{"compound": "AgCuInGaTe4", "space_group": "I-4", "system": "Si on Ga's site", "method": "HSE", "(+1/0) CTL above the VBM [eV]": 1.10, "(+1/0) CTL below the CBM [eV]": 0.00}
{"compound": "LiCaYBr6", "space_group": "P-31c", "system": "interstitial Br", "method": "HSE", "remark": "further charges may be stable", "(+1/-1) CTL above the VBM [eV]": 1.60, "(+1/-1) CTL below the CBM [eV]": 3.62}